DFT results

Formula; Method; Remark; Static permittivity of the film's bulk crystal along the normal; Electronic permittivity of the film's bulk crystal along the normal
cubic La2Hf2O7 (110) on face-centered cubic Ag (111); r²SCAN+rVV10; this method missed its lab check; 24.9; 4.33
hexagonal AlN (10-10) on cubic Fe (110); r²SCAN+rVV10; this method missed its lab check; 7.74; 4.19
rhombohedral Ga2O3 (0001) on fcc Cu (111); r²SCAN+rVV10; this method missed its lab check; 17.9; 3.95
monoclinic ScAl3N4 (010) on α-Al (111); r²SCAN+rVV10; this method missed its lab check; 9.08; 4.82
cubic MgAl2O4 (100) on cubic Fe (100); r²SCAN+rVV10; this method missed its lab check; 7.88; 2.94